{"compound": "YbAuSb", "space_group": "P63mc", "method": "r²SCAN+rVV10", "magnetic moment [μB per formula unit]": 0.00}
{"compound": "Cr2Pd9Ag", "space_group": "P4/mmm", "method": "r2SCAN meta-GGA", "magnetic moment [μB/formula unit]": 0.00}
{"compound": "fluorite-type manganese difluoride", "method": "DFT (PBE)", "net magnetic moment [μB/formula unit]": 0.00}
{"compound": "Ta2MnO7", "space_group": "No. 8", "method": "PBE+U", "remark": "another spin order may be lower", "total magnetic moment [μB/formula unit]": 0.89}
{"compound": "AuI2", "space_group": "No. 14", "method": "r²SCAN+rVV10", "net moment [μB/formula unit]": 0.00}
{"compound": "Rh2BaGe2As4", "space_group": "No. 1", "method": "r2SCAN meta-GGA", "magnetic moment per formula unit [μB]": 0.00}
{"compound": "Ga6CuAsS5", "space_group": "No. 157", "method": "r2SCAN meta-GGA", "net moment [μB/formula unit]": 0.00}
{"compound": "Sn3Co2", "space_group": "No. 15", "method": "r2SCAN meta-GGA", "net moment [μB per formula unit]": 0.00}
{"compound": "Nb2AgLi3O4", "space_group": "No. 166", "method": "r2SCAN meta-GGA", "net moment [μB per formula unit]": 0.00}
{"compound": "PdPtP4", "space_group": "P21/c", "method": "HSE06 hybrid DFT", "total spin moment per formula unit [μB]": 0.00}
{"compound": "Co3Fe6SiGe2", "space_group": "No. 12", "method": "r²SCAN+rVV10", "remark": "another spin order may be lower", "net magnetic moment [μB per formula unit]": 20.89}
{"compound": "BiPb4Pt3", "space_group": "No. 194", "method": "r2SCAN meta-GGA", "total spin moment [μB per formula unit]": 0.00}
{"compound": "Bi2Sb2S3", "space_group": "R-3m", "method": "r²SCAN+rVV10", "net moment per formula unit [μB]": 0.00}
{"compound": "FeNiF6", "space_group": "R-3", "method": "MS-PBEl", "remark": "other calculations of this phase find no net moment", "magnetic moment [μB/formula unit]": 6.0}
{"compound": "Be7BP3", "space_group": "R3m", "method": "r²SCAN+rVV10", "magnetic moment [μB/formula unit]": 0.00}
{"compound": "Ti2CoPb", "space_group": "F-43m", "method": "WC", "remark": "another spin order may be lower", "total spin moment per formula unit [μB]": 2.90}
{"compound": "Zn3V2", "space_group": "No. 2", "method": "HISS", "remark": "another spin order may be lower", "net moment [μB/formula unit]": 2.18}
{"compound": "Mn3Ti2Y", "space_group": "No. 123", "method": "DFT-LDA", "remark": "doubtful; another spin order may be lower", "magnetic moment [μB per formula unit]": 4.88}
{"compound": "CdPt3", "space_group": "No. 51", "method": "DFT (PBE)", "magnetic moment per formula unit [μB]": 0.00}
{"compound": "GaScO3", "space_group": "No. 185", "method": "r2SCAN meta-GGA", "magnetic moment [μB/formula unit]": 0.00}
{"compound": "Mg7V", "space_group": "Fm-3m", "method": "DFT (PBEsol)", "remark": "not the ground state", "total magnetic moment [μB per formula unit]": 2.75}
{"compound": "Tb3OsSi3", "space_group": "C2/m", "method": "r2SCAN meta-GGA", "remark": "4f moments left out; the magnetic order is undecided", "total spin moment [μB/formula unit]": 0.52}
{"compound": "CuRu2Mn6", "space_group": "No. 139", "method": "r2SCAN meta-GGA", "total magnetic moment [μB per formula unit]": 0.00}
{"compound": "FeMn2CrTi2", "space_group": "No. 12", "method": "DFT (PBEsol)", "remark": "another spin order may be lower", "total spin moment [μB/formula unit]": 1.92}
{"compound": "Ni6Pd2Fe", "space_group": "No. 12", "method": "MS-PBEl", "total magnetic moment [μB per formula unit]": 8.15}
{"compound": "NbTi4N5", "space_group": "No. 139", "method": "r2SCAN meta-GGA", "total spin moment [μB/formula unit]": 0.00}
{"compound": "NiCoRb3O4", "space_group": "No. 63", "method": "PBE+U", "remark": "another spin order may be lower", "net moment per formula unit [μB]": 2.00}
{"compound": "YMg2Be3Si3", "space_group": "P-6m2", "method": "r2SCAN meta-GGA", "total spin moment per formula unit [μB]": 0.00}
{"compound": "Pa3CeK4N8", "space_group": "No. 166", "method": "r2SCAN meta-GGA", "magnetic moment per formula unit [μB]": 0.89}
{"compound": "Ti2Cr2C3", "space_group": "C2/m", "method": "r2SCAN meta-GGA", "magnetic moment [μB per formula unit]": 0.00}
{"compound": "EuIG (europium iron garnet)", "method": "PBE0", "magnetic moment [μB per formula unit]": 13.0}
{"compound": "stannite CCoTS", "method": "r2SCAN meta-GGA", "remark": "in its own antiferromagnetic order", "total magnetic moment [μB/formula unit]": 0.00}